DFT results

Crystal, Symmetry, Method, Lowest direct band-to-band transition energy minus band gap in DD-r2SCANH [eV]
BaCa(CO3)2, R32, DD-r2SCANH with spin-orbit coupling, 0.00